First-principles data

r2SCAN gives LiK2AgO2 in I4/mmm a volume of the unit cell (12 atoms) of 234.4 Å³.

r2SCAN gives the actinium palladium oxide Ac2Pd2O7 in #227 a volume of the unit cell (Z = 8) of 1235 Å³.

r2SCAN predicts that the yttrium iron boride Y3Fe7B2 in #166 has a volume of the unit cell (hexagonal axes, Z = 3) of 511.6 Å³.

r2SCAN gives the zirconium beryllium boride ZrBeB in #71 a volume of the unit cell (12 atoms) of 141.4 Å³.

r²SCAN-L gives the lutetium bismuth vanadium oxide LuBiV2O8 in #82 a volume of the unit cell (Z = 2) of 290.9 Å³.

PBEsol predicts that Mg3HgSSe3 in #38 has a volume of the unit cell of 413.6 Å³ and a number of formula units Z of 2.

rev-vdW-DF2 gives the manganese selenide MnSe in #164 a volume of the unit cell of 90.39 Å³, a number of atoms in the cell of 4 and a volume per atom of 22.60 Å³.

r2SCAN gives MgNiRhZn in F-43m a volume of the unit cell of 211.0 Å³ and a number of atoms in the cell of 16.

r2SCAN predicts that Mn3Ge2Sb in #194 has a volume of the unit cell (12 atoms) of 216.6 Å³.

r2SCAN gives Y2SbO2 in I4/mmm a volume of the unit cell (Z = 2) of 196.2 Å³.

r2SCAN gives D019 Ni3Al a volume of the unit cell of 88.00 Å³ and a number of atoms in the cell of 8.

PBEsol gives Pt5Cu2Al7 in Cmmm a volume of the unit cell of 389.0 Å³ and a number of formula units Z of 2.

r2SCAN predicts that the magnesium nickel oxide Mg4NiO5 in #43 has a volume of the unit cell of 3018 Å³ and a number of formula units Z of 32.

r2SCAN gives EuBe3Al2O7 in Cm a volume of the unit cell of 236.1 Å³, a number of formula units Z of 2 and a volume per atom of 9.080 Å³.

r2SCAN predicts that the tantalum silver zinc germanide Ta10Ag10Zn17Ge4 in #83 has a volume of the unit cell (41 atoms) of 648.2 Å³ and a volume per atom of 15.81 Å³.

r²SCAN0+SOC gives Hg8S6TeSe in Pm a volume of the unit cell of 426.5 Å³ and a number of formula units Z of 1.

r2SCAN gives the chromium silicide Cr4Si3 in #12 a volume of the unit cell (Z = 4) of 409.6 Å³.

SevenNet-0 (machine-learned potential) predicts that the Ti-Mn-Pt compound Ti5MnPt6 in #71 has a volume of the unit cell of 375.1 Å³, a number of atoms in the cell of 24 and a volume per atom of 15.63 Å³.

PET-OMat-S (machine-learned potential) predicts that Nb2Se5 in C2/c has a volume of the unit cell of 692.1 Å³ and a number of atoms in the cell of 28.

r2SCAN gives SbAlPAs in Cm a volume of the unit cell (Z = 4) of 389.2 Å³.

r2SCAN predicts that LiAgSb2Se4 in #11 has a volume of the unit cell (Z = 2) of 422.1 Å³.

r²SCAN+rVV10 gives the rubidium lithium cerium bromide RbLiCeBr6 in #163 a volume of the unit cell of 645.7 Å³ and a number of formula units Z of 2.

r2SCAN gives Fe2PdSi in F-43m a volume of the unit cell (16 atoms) of 200.8 Å³.

r2SCAN gives the indium aluminum sulfide InAlS2 in #140 a volume of the unit cell of 365.1 Å³ and a number of formula units Z of 4.

r²SCAN+rVV10 gives C3H6ON2 in #88 a volume of the unit cell (96 atoms) of 736.3 Å³ and a volume per atom of 7.670 Å³.

PBEsol predicts that Y2BiO2 in Fmmm (remark: doubtful: it relaxed to a cell whose proportions differ from the given one's by over 8%) has a volume of the unit cell of 392.6 Å³, a number of atoms in the cell of 20 and a volume per atom of 19.63 Å³.

r²SCAN+rVV10 predicts that the Sr-Al-Bi compound Sr3AlBi3 in #64 has a volume of the unit cell of 2006 Å³, a number of formula units Z of 8 and a volume per atom of 35.82 Å³.

r2SCAN gives BaCrHO2 in #8 a volume of the unit cell (30 atoms) of 392.1 Å³.

OFR2 predicts that the Ti-Ir compound TiIr7 in #225 has a volume of the unit cell of 452.8 Å³ and a number of formula units Z of 4.

r2SCAN predicts that the lithium gallium fluoride LiGaF4 in #65 has a volume of the unit cell of 124.8 Å³ and a number of atoms in the cell of 12.

r2SCAN predicts that the thallium strontium bromide TlSrBr3 in #62 has a volume of the unit cell of 685.0 Å³ and a number of formula units Z of 4.

HSE06 gives TaWMoC3 in R3 a volume of the unit cell (hexagonal axes, 18 atoms) of 190.4 Å³.